Q: What does r2SCAN+rVV10 give for Cd2P3Cl [C2/c]?
A: The total magnetic moment is 0.00 μB/formula unit.

Task: estimate the r2SCAN result for Ni6Ga3SiAs2 [Pmn21].
Answer: total magnetic moment 0.00 μB/formula unit

Task: estimate the r2SCAN+U result for VReCl6 [R-3].
Answer: magnetic moment per formula unit 0.00 μB

Q: What does r2SCAN give for Mn17S18 [R-3m]?
A: The net moment per formula unit is 3.51 μB.

Q: What does BEEF-vdW give for MnSiO3 clinopyroxene (remark: in its own antiferromagnetic order)?
A: The total magnetic moment is 0.00 μB per formula unit.

Task: estimate the PBEsol result for CrBiMoSb3 [Pm] (remark: another spin order may be lower).
Answer: magnetic moment 3.11 μB per formula unit

Q: What does r2SCAN+rVV10 give for Ba2IrO5 [P4/mmm]?
A: The total spin moment is 0.00 μB per formula unit.

Task: estimate the r2SCAN result for CuReO4 [I-4].
Answer: net moment 0.00 μB per formula unit

Q: What does WC give for MnCo4Tl2In [Pmmm] (remark: another spin order may be lower)?
A: The total magnetic moment is 5.99 μB/formula unit.

Q: What does PBEsol+SOC give for H4FeNBr3 [P63] (remark: another spin order may be lower)?
A: The total spin moment per formula unit is 4.00 μB.

Q: What does r2SCAN give for Sr2IrO5 [P21/c]?
A: The net moment per formula unit is 0.00 μB.

Q: What does r2SCAN give for CoRh2Ir [I4/mmm]?
A: The total magnetic moment is 0.00 μB/formula unit.

Task: estimate the PBE result for HfVPtSe6 [P3m1] (remark: another spin order may be lower).
Answer: total magnetic moment 1.23 μB/formula unit

Task: estimate the r2SCAN+rVV10 result for Cs3KHBr5 [P63/m].
Answer: magnetic moment per formula unit 0.00 μB

Task: estimate the r2SCAN+U result for Co2InAlO6 [P21/c].
Answer: net moment per formula unit 0.00 μB

Task: estimate the r2SCAN+rVV10 result for RhSiSe3 [R-3].
Answer: net moment per formula unit 0.00 μB